Compound; Symmetry; Case; Method; Result
CuAg3In2; P1; -; PET-OMat-S (machine-learned potential); "Voigt–Reuss–Hill shear modulus 17.06 GPa; Young's modulus (Voigt–Reuss–Hill average) 47.58 GPa; maximum phonon frequency at Γ (simulation cell) 160.2 1/cm; ΔH_mix relative to Ag₂In (C2/c) and Cu₂In (C2/c) 31.46 meV atom⁻¹; polycrystalline Poisson's ratio ν (Hill average) 0.395; isotropic aggregate VP 3.264 km/s"
orthorhombic Ti₂Cu₅Ni₅; Pmma; 2/2 superlattice; EAM (force field); "Voigt–Reuss–Hill shear modulus 48.74 GPa; Young's modulus (Voigt–Reuss–Hill average) 128.3 GPa; polycrystalline Poisson's ratio ν (Hill average) 0.316; isotropic aggregate VP 4.747 km/s; S-wave velocity of the polycrystalline material 2.461 km/s; θD^el 356.7 K"
trigonal RbLi₂ScAs₂; P-3m1; -; MACE-MPA-0 (machine-learned potential); "Voigt–Reuss–Hill shear modulus 19.93 GPa; Young's modulus (Voigt–Reuss–Hill average) 50.07 GPa; second-order elastic constant C11 81.18 GPa; second-order elastic constant C12 28.70 GPa; second-order elastic constant C13 17.86 GPa; second-order elastic constant C33 39.76 GPa"
hexagonal He; P6₃/mmc; at 1.5 gigapascals; r2SCAN+D3(BJ); "Voigt–Reuss–Hill shear modulus 3.48 GPa; Young's modulus (Voigt–Reuss–Hill average) 8.88 GPa; second-order elastic constant C11 11.69 GPa; second-order elastic constant C12 5.12 GPa; second-order elastic constant C13 3.21 GPa"
orthorhombic PbCdSn₂Se₄; Imma; -; PET-MAD-S 1.6 (machine-learned potential); "Voigt–Reuss–Hill shear modulus 24.04 GPa; Young's modulus (Voigt–Reuss–Hill average) 62.41 GPa; maximum phonon frequency at Γ (simulation cell) 148.2 1/cm; relative energy E_rel (reference: P2/m ordering) -0.146 meV atom⁻¹; polycrystalline Poisson's ratio ν (Hill average) 0.298; isotropic aggregate VP 3.518 km/s"
tetragonal ordered TaW₀.₈Mo₀.₂; P4/mmm; -; EAM (force field); "Voigt–Reuss–Hill shear modulus 99.68 GPa; Young's modulus (Voigt–Reuss–Hill average) 262.3 GPa; second-order elastic constant C11 343.7 GPa; second-order elastic constant C12 183.7 GPa; second-order elastic constant C13 184.1 GPa; second-order elastic constant C33 344.3 GPa"
TaRhCoPt; Pmmm; -; SevenNet-0 (machine-learned potential); "Voigt–Reuss–Hill shear modulus 70.77 GPa; Young's modulus (Voigt–Reuss–Hill average) 194.2 GPa; polycrystalline Poisson's ratio ν (Hill average) 0.372; isotropic aggregate VP 4.737 km/s; S-wave velocity of the polycrystalline material 2.138 km/s; θD^el 294.9 K"
LaGeAl3; I4mm; -; PET-MAD-S 1.6 (machine-learned potential); "Voigt–Reuss–Hill shear modulus 24.80 GPa; Young's modulus (Voigt–Reuss–Hill average) 67.42 GPa; second-order elastic constant C11 109.9 GPa; second-order elastic constant C12 68.88 GPa; second-order elastic constant C13 61.56 GPa; second-order elastic constant C33 116.2 GPa"
orthorhombic Mg₂CrSO₈; Amm2; -; DFT (LDA); "Voigt–Reuss–Hill shear modulus 50.39 GPa; Young's modulus (Voigt–Reuss–Hill average) 123.5 GPa; maximum phonon frequency at Γ (simulation cell) 1206 1/cm; polycrystalline Poisson's ratio ν (Hill average) 0.226; isotropic aggregate VP 6.612 km/s; S-wave velocity of the polycrystalline material 3.935 km/s"
cubic IrAg₇; Fm-3m; -; SevenNet-l3i5 (machine-learned potential); "Voigt–Reuss–Hill shear modulus 30.79 GPa; Young's modulus (Voigt–Reuss–Hill average) 84.67 GPa; second-order elastic constant C11 137.7 GPa; second-order elastic constant C12 100.5 GPa; second-order elastic constant C44 43.14 GPa; polycrystalline Poisson's ratio ν (Hill average) 0.375"
tetragonal Pb₂AlNbO₆; I4/m; -; SevenNet-l3i5 (machine-learned potential); "Voigt–Reuss–Hill shear modulus 78.25 GPa; Young's modulus (Voigt–Reuss–Hill average) 203.4 GPa; polycrystalline Poisson's ratio ν (Hill average) 0.299; isotropic aggregate VP 5.718 km/s; S-wave velocity of the polycrystalline material 3.059 km/s; θD^el 438.1 K"
Sc5Ru4In; P4/mmm; -; PET-OMat-S (machine-learned potential); "Voigt–Reuss–Hill shear modulus 45.99 GPa; Young's modulus (Voigt–Reuss–Hill average) 121.0 GPa; second-order elastic constant C11 193.6 GPa; second-order elastic constant C12 80.88 GPa; second-order elastic constant C13 70.36 GPa; second-order elastic constant C33 159.4 GPa"
cubic TiOsCoGa; F-43m; -; hybrid DFT (HSE06); "Voigt–Reuss–Hill shear modulus 138.6 GPa; Young's modulus (Voigt–Reuss–Hill average) 348.4 GPa; second-order elastic constant C11 397.2 GPa; second-order elastic constant C12 159.2 GPa; second-order elastic constant C44 153.5 GPa; polycrystalline Poisson's ratio ν (Hill average) 0.257"
Ti4AlN4; I4/m; -; GFN1-xTB (tight binding); "Voigt–Reuss–Hill shear modulus 90.22 GPa; Young's modulus (Voigt–Reuss–Hill average) 235.5 GPa; second-order elastic constant C11 331.8 GPa; second-order elastic constant C12 132.3 GPa; second-order elastic constant C13 127.3 GPa; second-order elastic constant C33 375.4 GPa"
tetragonal LaLuSb₂; P4/mmm; -; PET-OMat-S (machine-learned potential); "Voigt–Reuss–Hill shear modulus 28.59 GPa; Young's modulus (Voigt–Reuss–Hill average) 73.03 GPa; second-order elastic constant C11 92.25 GPa; second-order elastic constant C12 55.59 GPa; second-order elastic constant C13 16.17 GPa; second-order elastic constant C33 131.3 GPa"
hexagonal GdPdGe; P-62m; -; MACE-MPA-0 (machine-learned potential); "Voigt–Reuss–Hill shear modulus 29.90 GPa; Young's modulus (Voigt–Reuss–Hill average) 80.57 GPa; second-order elastic constant C11 121.7 GPa; second-order elastic constant C12 64.79 GPa; second-order elastic constant C13 75.52 GPa; second-order elastic constant C33 116.6 GPa"